DFT results

We ran r2SCAN meta-GGA on Pd3 Si1 Sr1 in P4/nmm, No. 129 and found that its reflectance dip wavelength is 440 nm and its R at the reflectance dip is 46 %. When CaY5Te6 in C2/m is calculated with r2SCAN+rVV10, the reflectance dip wavelength is 500 nm and the R at the reflectance dip is 8 %. We ran r2SCAN meta-GGA on Hf3AgN in Cmcm and found that its reflectance dip wavelength is 690 nm and its R at the reflectance dip is 50 %. We ran r2SCAN meta-GGA on Ge1 Sc1 V1 in P4/nmm, No. 129 and found that its reflectance dip wavelength is 490 nm and its R at the reflectance dip is 50 %. We ran r2SCAN meta-GGA on Zr3AgN in Pm-3m and found that its reflectance dip wavelength is 580 nm and its R at the reflectance dip is 46 %. When Nb4 O6 Sr1 in P4/mmm, No. 123 is calculated with r2SCAN meta-GGA, the reflectance dip wavelength is 740 nm and the R at the reflectance dip is 40 %. We ran r2SCAN+rVV10 on Bi2 In3 Mg1 in I4$_{1}$/amd, No. 141 and found that its reflectance dip wavelength is 400 nm and its R at the reflectance dip is 68 %. When Ni1 Pt1 Rh1 Sc1 in Pmmm, No. 47 is calculated with r2SCAN meta-GGA, the reflectance dip wavelength is 620 nm and the R at the reflectance dip is 53 %. We ran r2SCAN meta-GGA on Ni2 Sr3 in Cmmm, No. 65 and found that its reflectance dip wavelength is 670 nm and its R at the reflectance dip is 47 %. We ran r2SCAN meta-GGA on antiperovskite Sc$_{3}$PbB and found that its reflectance dip wavelength is 400 nm and its R at the reflectance dip is 45 %. We ran r2SCAN meta-GGA on Ag1 Pt1 Sr4 in P4/mmm, No. 123 and found that its reflectance dip wavelength is 400 nm and its R at the reflectance dip is 12 %. We ran r2SCAN meta-GGA on Cr1 Si1 Ti1 in P$\bar{6}$2m, No. 189 and found that its reflectance dip wavelength is 580 nm and its R at the reflectance dip is 51 %. When Fe1 Ge1 Mg1 in P4/nmm, No. 129 is calculated with r2SCAN meta-GGA, the reflectance dip wavelength is 450 nm and the R at the reflectance dip is 40 %. We ran r2SCAN meta-GGA on Cu4 Er3 Ge4 in Immm, No. 71 and found that its reflectance dip wavelength is 520 nm and its R at the reflectance dip is 43 %. When Ca1 Pd1 Si2 in Cmcm, No. 63 is calculated with r2SCAN meta-GGA, the reflectance dip wavelength is 510 nm and the R at the reflectance dip is 34 %. When V6ReOs in P4/mmm is calculated with r2SCAN meta-GGA, the reflectance dip wavelength is 440 nm and the R at the reflectance dip is 53 %. We ran r2SCAN meta-GGA on Al1 Ga8 In2 in P4/mmm, No. 123 and found that its reflectance dip wavelength is 620 nm and its R at the reflectance dip is 82 %. We ran r2SCAN+rVV10 on Cl3 H2 Zr1 in P6$_{3}$/mmc, No. 194 and found that its reflectance dip wavelength is 470 nm and its R at the reflectance dip is 6 %. We ran r2SCAN meta-GGA on Ga2 Rh5 Y3 in P4/mbm, No. 127 and found that its reflectance dip wavelength is 410 nm and its R at the reflectance dip is 36 %. We ran r2SCAN meta-GGA on HfCuGe in Pnma and found that its reflectance dip wavelength is 680 nm and its R at the reflectance dip is 47 %. When Sn2 Sr3 Zn4 in C2/m, No. 12 is calculated with r2SCAN meta-GGA, the reflectance dip wavelength is 410 nm and the R at the reflectance dip is 35 %. When Y6C2Se2S in C2/m is calculated with r2SCAN meta-GGA, the reflectance dip wavelength is 700 nm and the R at the reflectance dip is 26 %. We ran r2SCAN meta-GGA on Cd1 Mg3 Y4 in P4/mmm, No. 123 and found that its reflectance dip wavelength is 490 nm and its R at the reflectance dip is 50 %. When Au1 Pt2 Sr2 in Immm, No. 71 is calculated with r2SCAN meta-GGA, the reflectance dip wavelength is 410 nm and the R at the reflectance dip is 37 %.